Calculated properties

formula	symmetry	method	remark	result
KScBr4	Cmmm	LDA	-	unit cell volume (12 atoms) 386.2 Å³
Pt2S2SeTe	P3m1	LDA	doubtful: it relaxed to a cell whose proportions differ from the given one's by over 8%	unit cell volume (6 atoms) 114.6 Å³